{"compound": "K2S3", "space_group": "Cmc21", "method": "diffusion Monte Carlo on cohesion (with LDA's fixed nodes)", "diffusion Monte Carlo cohesive energy [eV per atom]": 3.05}
{"compound": "CdI2-type SiS2", "space_group": "P-3m1", "method": "diffusion Monte Carlo on cohesion (with LDA's fixed nodes)", "diffusion Monte Carlo cohesive energy [eV per atom]": 4.11, "measured": "SiS2 (Ibam): cohesive energy 4.21 eV per atom (heats of formation)"}
{"compound": "yttrium metaborate", "space_group": "Ibam, #72", "method": "diffusion Monte Carlo on cohesion (with LDA's fixed nodes)", "diffusion Monte Carlo cohesive energy [eV per atom]": 7.00}
{"compound": "CsTe2S4", "space_group": "P2_1/c, #14", "method": "diffusion Monte Carlo on cohesion (with LDA's fixed nodes)", "diffusion Monte Carlo cohesive energy [eV per atom]": 2.705}